Simulation summary

[r2SCAN] RuMgSb (P4/nmm): Ru 4d PDOS at EF (states/eV/Ru atom) = 0.80, Sb 5s PDOS at EF (states/eV/Sb atom) = 0.043, Sb 5p PDOS at EF (states/eV/Sb atom) = 0.53
[MACE-MPA-0 (machine-learned potential)] PtIrFeCr (Pmm2), superlattice with 1/1 periodicity (remark: not the ground state): enthalpy of formation = -0.17 eV/atom
[r²SCAN+U] Ag6CuF12 (P-1): calculated energy gap = 0.07 eV
[r²SCAN with HSE06 band edges] rutile SnO2 (P42/mnm), interstitial Si (remark: further charges may be stable): (3+/4+) transition level above the valence band = 2.60 eV, (3+/4+) transition level below the conduction band = 0.24 eV, (1+/3+) transition level above the valence band = 2.78 eV, (1+/3+) transition level below the conduction band = 0.06 eV, (0/1+) donor level below the conduction band = 0.02 eV
[HSE06+SOC] Sn2ZnCdCu4S8 (P-42m), electron transport: maximum power factor divided by relaxation time at 600 K with a Seebeck coefficient magnitude of at least 100 μV/K = 4.3 ×10¹⁰ W/(m K² s), maximum power factor divided by relaxation time at 900 K with a Seebeck coefficient magnitude of at least 100 μV/K = 8.9 ×10¹⁰ W/(m K² s)
[r²SCAN with HSE06 band edges] HfAs2O7 (P21/c), point defect As_Hf: (1-/1+) transition level above the valence band = 3.30 eV, (1-/1+) transition level below the conduction band = 2.95 eV
[r²SCAN+rVV10] zinc-blende MgSe (F-43m), (100) surface, ending in half a plane of Mg over Se: calculated surface band gap = 3.14 eV
[r2SCAN] RuSrSi2 (P21/m): interband imaginary permittivity ε″ at 3 eV = 11, interband imaginary permittivity ε″ at 5 eV = 6.6
[r2SCAN] Cu2Zn3(SO4)2(OH)6·4H2O (P-1): hole effective density of states (Nv) at 300 K = 2.1e+20 cm^-3, ΔE to next VB (same spin) = 0.06 eV, absolute VBM↑–VBM↓ separation = 0.07 eV
[HSE06] C8H24O12Si8 (R-3): calculated minimum vertical gap between the valence and conduction bands = 7.44 eV, calculated Eg (with SOC) = 7.44 eV
[r²SCAN and r²SCAN+rVV10] AlInSb2 (I-42d) (remark: signs depend on the cell's orientation): purely electronic Pockels coefficient r63 = -3.98 pm/V, purely electronic Pockels coefficient r41 = -4.06 pm/V
[PBEsol] GaZn2Nb (P4/mmm), uniaxial strain ε = -1.5% along [100] (remark: without LO-TO splitting): highest-frequency Γ mode without LO–TO splitting = 260 cm-1
[r²SCAN+U] Pd3NiO6 (Cmmm): Vzz(Ni) = 8.65 ×10²¹ V/m², electric field gradient asymmetry η at the nickel nucleus = 0.43, abs(CQ) for Ni = 33.9 MHz, Ni NQR frequency ν_NQR (highest line) = 17.5 MHz
[DD-r²SCANH with spin-orbit coupling] SrCs2GeO4 (P21/m): minimum direct energy gap less the fundamental gap with the dielectric-dependent hybrid DD-r²SCANH = 0.00 eV
[r2SCAN] Zr6C2N (P42/mnm), neutral point defect V_N, μ_N at the N-rich limit: formation energy = 4.77 eV
[r²SCAN+rVV10] Sc3GaSeTe5 (Pm) (remark: without LO-TO splitting): highest-frequency Γ mode without LO–TO splitting = 268 cm-1